Calculated properties

1. HgCu2SiSe2S2 (space group Fmm2, #42): GGA-PBEsol volume of the conventional unit cell (32 atoms) 651.4 Å³
2. TaAs (space group I41md): DFT-LDA volume of the conventional unit cell (Z = 4) 133.8 Å³, volume per atom 16.72 Å³
3. Ga2PbAu2 (space group P6_3/mmc, #194): HSE06 hybrid DFT volume of the conventional unit cell 217.4 Å³, number of formula units Z 2, volume per atom 21.74 Å³
4. tetragonal magnesium hydride: GGA-PBEsol volume of the conventional unit cell (6 atoms) 60.24 Å³
5. Al2In4PN5 (space group P3m1, #156): mBEEF volume of the conventional unit cell 182.1 Å³, number of formula units Z 1
6. Sn4Pt (space group Ccce, #68): r2SCAN meta-GGA volume of the conventional unit cell (Z = 4) 476.2 Å³
7. In4BAs3Sb2 (space group Cm): GGA-PBEsol volume of the conventional unit cell (Z = 2) 538.7 Å³
8. Al3In2P3As2 (space group Cm, #8): HSE06 hybrid DFT volume of the conventional unit cell (20 atoms) 467.3 Å³
9. B4NAs2Bi (space group I-4, #82): r²SCAN+SOC volume of the conventional unit cell (Z = 2) 205.1 Å³
10. CoRb2S2 (space group Ibam, #72): r²SCAN+rVV10 volume of the conventional unit cell (20 atoms) 551.6 Å³, volume per atom 27.58 Å³
11. Ga2Sn5ZrO2 (space group Amm2, #38): r2SCAN meta-GGA volume of the conventional unit cell (20 atoms) 412.5 Å³, volume per atom 20.63 Å³
12. chalcopyrite BeSiAs2: r²SCAN+rVV10 volume of the conventional unit cell (Z = 4) 301.0 Å³
13. In2Au2Sr (space group P4/nmm, #129): MACE-MPA-0 (machine-learned potential) volume of the conventional unit cell (10 atoms) 260.7 Å³, volume per atom 26.07 Å³
14. Mo3Nb3N4 (space group P4mm, #99): HSE06 hybrid DFT volume of the conventional unit cell (10 atoms) 114.0 Å³
15. Pd3Fe (space group R-3m, #166): SevenNet-l3i5 (machine-learned potential) volume of the conventional unit cell (hexagonal axes, Z = 3) 177.8 Å³
16. Pb2OFBr (space group Cmme, #67): MS1 volume of the conventional unit cell (Z = 4) 451.0 Å³